Simulation summary

Compound, Space group, System, Theory, Result
ZrSeTe, C2/m, "+1.6% uniaxial strain along [100], other dimensions held", rVV10, lowest q = 0 optical phonon frequency ν_opt (minus sign if imaginary) 61.18 cm-1
Cs3As5O9, P31m, -, r²SCAN, mean net atomic charge of Cs from Bader analysis 0.89 e; mean net atomic charge of As from Bader analysis 1.71 e; mean net atomic charge of O from Bader analysis -1.25 e